First-principles data

YRh2PtB (space group P4/mmm) was studied in AM05, where its unit-cell volume equals 73.22 Å³ and its number of atoms in the cell equals 5.
Al4GaN5 (space group Immm, No. 71) was studied in DFT (r2SCAN), where its volume of the unit cell equals 169.4 Å³, its number of formula units Z equals 2 and its volume per atom equals 8.471 Å³.
Within DFT (r2SCAN), β-bismuth arsenate is found to have a cell volume (Z = 4) of 303.8 Å³.
Na2TiF6 (space group P-31m) was studied in DFT (r2SCAN), where its cell volume V (9 atoms) equals 113.6 Å³.
TiRh6Au2 (space group Immm, No. 71) was studied in DFT-PBEsol, where its unit-cell volume (Z = 2) equals 261.0 Å³.
Li4SiGeS6 (space group Cm, No. 8) was studied in DFT (r2SCAN), where its unit cell volume equals 470.7 Å³, its number of formula units Z equals 2 and its volume per atom equals 19.61 Å³.
Within hybrid DFT (HSE06), uranium diantimonide (space group P4/nmm, No. 129) is found to have a cell volume V (Z = 2) of 165.1 Å³.
Within DFT (r2SCAN), Rb2Cd2OSe2 (space group P-1, No. 2) is found to have a unit cell volume (7 atoms) of 191.6 Å³.
Mg2VO3 (space group P-3m1, No. 164) was studied in DFT (r2SCAN), where its unit cell volume (Z = 1) equals 56.70 Å³.
Within PET-MAD-S 1.6 (machine-learned potential), calcite-type barium carbonate is found to have a unit cell volume (hexagonal axes, 30 atoms) of 510.2 Å³.
In2Te (space group Fmmm) was studied in DFT (r2SCAN), where its volume of the unit cell (Z = 8) equals 713.8 Å³.
Within DFT (r2SCAN), ZnCo4Fe6GeO16 (space group Cm, No. 8) is found to have a unit cell volume (56 atoms) of 589.1 Å³.